Task: estimate the r2SCAN+rVV10 result for Fr3YS3 (No. 12).
Answer: formation energy per atom -1.67 eV atom⁻¹

Q: What does DFT-r2SCAN give for NbPd4Cu5 (No. 2)?
A: The Nb-site Vzz is 3.64 ×10²¹ V/m², the η of the EFG at Nb is 0.91, the magnitude of CQ(Nb) is 28.2 MHz and the highest nuclear quadrupole resonance frequency of niobium is 4.37 MHz.

Task: estimate the G0W0 with spin-orbit coupling result for NaAlTe2 (No. 140).
Answer: calculated band gap 2.56 eV

Task: estimate the r2SCAN+U result for Cr2SnGeO8 (C2/m).
Answer: μ_Cr 1.80 Bohr magnetons

Task: estimate the optB88-vdW result for Rh8PdPt (P4/m) (remark: doubtful: it includes the strain energy of another functional's geometry).
Answer: formation energy per atom 0.03 eV atom⁻¹

Q: What does r2SCAN+rVV10 give for a Cmcm Ta3N5(110)/I41/a AgTcO4(001) stack?
A: The work of separation per unit area is 1.01 J m⁻², the minimum distance across the interface d_min is 2.16 Å and the dipole potential step across the interface is -0.00311 eV.

Q: What does DFT-r2SCAN give for La2ScSi2 (No. 127)?
A: The μ_La is 0.04 Bohr magnetons and the μ_Sc is 0.15 Bohr magnetons.

Task: estimate the r2SCAN+rVV10 result for CoPt2Te6 (P-31m).
Answer: G 35.7 GPa, E-modulus 88.7 GPa, Poisson's ratio 0.24, ρ_calc 9.28 g/cc, bulk modulus B 48.1 GPa and universal anisotropy 2.0